## CsRbAgSbI6 in P4mm
PET-MAD-S 1.6 (machine-learned potential) results
cell volume: 438.3 Å³
number of formula units Z: 1